Computed values

r²SCAN gives Sr₄Ag₂Mn₃O₈Se₂ (space group I4/mmm, no. 139) a bulk elastic modulus of 104 GPa.
r²SCAN predicts that Mo₂Ru₄AgAl (space group R3̄m, no. 166) (-3.6% uniaxial strain along [0001], other dimensions held) has a DOS within ~0.2 eV of E_F of 0.291 states/eV per atom, a strain energy per atom of 26.50 meV/atom and a uniaxial normal stress (compression negative) of -17.35 GPa.
r²SCAN predicts that MgAl4O7 (space group C2/c) has an electron Fröhlich parameter α_e of 4.10, an electron polaron binding energy E_p of 192 meV, an e⁻ polaron eff. mass of 1.1 m₀, a Fröhlich α (holes) of 10.2 and a ⟨ħω_LO⟩ of 44 meV.
r2SCAN+rVV10, quasi-harmonic to first order predicts that La₂YO₃ (space group P3̄m1, no. 164) has a direction-averaged linear expansion coefficient α_L(300 K) computed with the r2SCAN functional of 9.8 10⁻⁶/K, a linear thermal expansivity α averaged from 300 K to 1000 K using the r2SCAN meta-GGA of 10.9 10⁻⁶/K, an average Grüneisen parameter at 300 K (r2SCAN) of 1.71 and a thermal pressure coefficient αK_T at 300 K calculated with r²SCAN of 3.99 MPa/K.
r2SCAN+rVV10 shifted to the HSE06 gap gives Na₃PuCl₈ (space group P2, no. 3) an index of refraction at 589 nm for light polarized 27° from the c-axis of 1.71, a n_b(589 nm) of 1.73 and a refractive index n at 54° from [100] (λ = 589 nm) of 1.88.
r2SCAN+rVV10 predicts that Na₅BiSe₄ (space group Immm, no. 71) has a hull distance of 67 meV/atom, a cohesive energy (E_coh) of 2.93 eV/atom, a ρ of 3.88 g/cm3 and a spin-orbit-corrected formation energy per atom of -0.998 eV/atom.
r2SCAN+rVV10 with HSE06 band edges gives Cu₃VSe₄ (110) on Ba₃V₂O₈ (011̄2) a barrier height for holes going from Cu₃VSe₄ to Ba₃V₂O₈ of 2.45 eV and a barrier height for electrons going from Ba₃V₂O₈ to Cu₃VSe₄ of -1.19 eV.
r²SCAN predicts that CuSeS (space group Pmn2₁, no. 31) has an average Cu Bader charge of 0.61 e, an average Se Bader charge of -0.12 e and an average S Bader charge of -0.49 e.
HSE predicts that CdBe₃S₃Se (space group Pmm2, no. 25) (+3% uniaxial strain along [100]) has a calculated energy gap of 3.48 eV.
r²SCAN predicts that Hf₆AuGa (space group Pm3̄, no. 200) has an enthalpy of formation of -0.27 eV/atom.
r²SCAN gives MgCo₃Ru₃P₄ (space group P6̄m2, no. 187) (remark: metallic, and in good metals electrons carry most of the heat) a B/G of 2.34, a longitudinal sound velocity of 6.54 km/s, a transverse wave speed c_T of 3.42 km/s, an average sound velocity of 3.82 km/s, a T_Debye of 491 K and a minimum lattice thermal conductivity of 1.4 W/mK.
r2SCAN+U gives ZnGaVO₄ (space group C2/m, no. 12) a largest local spin moment inside an integration sphere of 1.54 Bohr magnetons and an energy of the most stable non-altermagnetic spin configuration with respect to the most stable altermagnetic one of -4.6 meV per magnetic atom.